First-principles data

According to r2SCAN+rVV10, orthorhombic SrCdSnSe4 (Ama2, No. 40) has a volume of the unit cell of 815.4 Å³ and a number of atoms in the cell of 28.
At the r²SCAN level, monoclinic MgZn2AsClI2 (Pm, No. 6) shows a volume of the unit cell (7 atoms) of 211.1 Å³.